DFT results

- P63/mmc V2AlC(0001) on P63/mmc WSe2(0001): r2SCAN+rVV10 (remark: this method failed a lab check: work of separation) work of separation (WoS) 1.51 J/m²
- C2/m Y2Si2O7(110) on F-43m ZnTe(110): r2SCAN+rVV10 work of separation (WoS) 0.382 J/m², shortest distance across the interface 2.01 Å, interface dipole potential -0.905 eV
- ilmenite-type CaSnO₃(0001)/CaS(100) interface: r2SCAN+rVV10 work of separation (WoS) 0.587 J/m², shortest distance across the interface 2.47 Å, interface dipole potential -1.68 eV
- Ta₂Se(001)/Lu₂O₃(100) interface: r2SCAN+rVV10 (remark: this method failed a lab check: work of separation) work of separation (WoS) 0.84 J/m²
- Pm-3m FeNi3(100) on P-6m2 MoP(10-10): r2SCAN+rVV10 work of separation (WoS) 4.27 J/m², shortest distance across the interface 2.10 Å, work function difference (FeNi₃ minus MoP) -0.68 eV
- Fm-3m Rh(100) on Pm-3m VRh3(100), fit 2: r2SCAN+rVV10 work of separation (WoS) 6.85 J/m², shortest distance across the interface 2.61 Å, work function difference (Rh minus VRh₃) 0.139 eV
- Ga(010)/rutile-type SiO₂(100): r2SCAN+rVV10 (remark: this method failed a lab check: a work of adhesion's change between two substrates) interfacial cleavage energy 0.22 J/m², Wad (capped at 2γ_metal) 0.22 J/m², Young–Dupré contact angle 147 degrees [lab value: Ga on SiO2: work of adhesion 0.261 J/m² (303 K, liquid metal, in ultrahigh vacuum, sessile drop)]
- ZnO(10-10)/TcP₃(100) interface: r2SCAN+rVV10 work of separation (WoS) 1.54 J/m², shortest distance across the interface 1.68 Å, interface dipole potential -0.327 eV